Calculated properties

Q: What does TPSS give for cubic Ti$_3$AlB [Pm$\bar{3}$m, No. 221]?
A: The unit cell volume is 76.78 Å³ and the number of formula units Z is 1.

Q: What does DFT (PBEsol) give for monoclinic Sc$_2$AlGaSiO$_8$ [Cm, No. 8]?
A: The unit-cell volume (26 atoms) is 270.0 Å³ and the volume per atom is 10.38 Å³.

Q: What does DFT (PBEsol) give for orthorhombic perovskite SrZrO$_3$ [Pnma, No. 62]?
A: The cell volume V (20 atoms) is 273.2 Å³.

Task: estimate the PET-OMat-S (machine-learned potential) result for rhombohedral ZnMn$_2$TiO$_6$ [R3, No. 146].
Answer: cell volume (hexagonal axes, 30 atoms) 323.4 Å³

Q: What does PET-OMat-S (machine-learned potential) give for trigonal HfV$_3$Mg$_2$C$_2$ [P3m1, No. 156]?
A: The conventional cell volume (Z = 1) is 117.3 Å³.

Task: estimate the DFT (r2SCAN) result for tetragonal Sr$_3$PbCl$_8$ [I4/mmm, No. 139].
Answer: cell volume (Z = 2) 684.2 Å³

Q: What does WC give for Ag2MgI4 [P-42m]?
A: The unit cell volume is 251.5 Å³, the number of atoms in the cell is 7 and the volume per atom is 35.93 Å³.

Q: What does r2SCAN+U give for monoclinic Na$_4$Ni$_2$Sn$_5$O$_{14}$ [C2, No. 5]?
A: The unit cell volume is 652.5 Å³ and the number of formula units Z is 2.

Task: estimate the hybrid DFT (HSE06) result for monoclinic GaAlTe$_3$ [Cc, No. 9].
Answer: unit-cell volume 649.5 Å³, number of formula units Z 4 and volume per atom 32.47 Å³

Task: estimate the DFT (PBE) result for cubic SrCr$_2$O$_4$ [Fd$\bar{3}$m, No. 227].
Answer: unit cell volume 712.3 Å³, number of formula units Z 8 and volume per atom 12.72 Å³

Q: What does DFT-LDA give for trigonal PtSeTe [P3m1, No. 156]?
A: The unit cell volume (Z = 1) is 64.33 Å³.

Q: What does r2SCAN+U give for CrVO3 [P1]?
A: The unit cell volume (20 atoms) is 198.8 Å³.